DFT results

ZnYAsO in R-3m, rhombohedral, 300 K / r2SCAN meta-GGA / κ_lat 5.4 W/(m K) / isotopically pure lattice thermal conductivity 5.4 W/(m K) / phonon thermal conductivity for a grain size of 100 nm 3.4 W/(m K) / phonon thermal diffusivity Dph 2.5 mm²/s / isochoric heat capacity per unit volume 2.15 MJ/(m³ K) / anharmonic linewidth/frequency (heat-capacity-weighted, %) 2.7
ordered Al₂Sn₀.₅Ge₀.₅Te in I-4, tetragonal / HSE06 hybrid DFT / average volume per atom 28.5 A^3/atom
AuAgCuPt in P4mm, tetragonal / r2SCAN meta-GGA / average volume per atom 15.3 A^3/atom
RbVS₂O₈ in R-3, rhombohedral, 600 K / r2SCAN+U / frequency below which phonons contribute 50% of κL 71 cm^-1 / frequency below which phonons contribute 90% of κL 415 cm^-1
Sn₄Ru₃ in R-3m, rhombohedral / SevenNet-l3i5 (machine-learned potential) / compression modulus 117 GPa
Na₂KP₃O₉ in P-1, triclinic / r2SCAN meta-GGA / static k value 6.0
RhSr₂F₈ in C2/m, monoclinic, (110)-oriented surface, outermost layer F, subsurface Sr, from the bulk band edges / HSE06 hybrid DFT / CBM depth below vacuum 5.60 eV
ordered ZnSn₀.₅Ge₀.₅P₂ in I-4, tetragonal, (110)-oriented surface, outermost layer P, subsurface ZnGe, from the bulk band edges / r2SCAN meta-GGA / CBM depth below vacuum 4.10 eV
Al₂La₅Te₂ in Cmce, orthorhombic / r2SCAN+rVV10 / Al-site Vzz 0.69 ×10²¹ V/m² / EFG asymmetry parameter η at the Al site 0.91 / magnitude of CQ(Al) 2.45 MHz / max. NQR freq. (Al) 0.658 MHz / Te-site Vzz 0.54 ×10²¹ V/m² / EFG asymmetry parameter η at the Te site 0.90
ordered Hf₀.₅Zr₀.₅TaSn in I4mm, tetragonal / r2SCAN meta-GGA / Hf 5d electron count per atom (filled states) 3.1 / occupied Hf 5d band center relative to the Fermi level -1.91 eV / Zr 4d electron count per atom (filled states) 3.1 / occupied Zr 4d band center relative to the Fermi level -1.76 eV / Ta 5d electron count per atom (filled states) 4.1 / occupied Ta 5d band center relative to the Fermi level -1.89 eV
Al₃Pt₂PdZr₃ in P-62m, hexagonal / r2SCAN meta-GGA / average volume per atom 17.7 A^3/atom
zinc-blende GaAs in F-43m / HSE06 with spin–orbit coupling / Seebeck coefficient S (undoped, DOS scattering, 900 K) -690 μV/K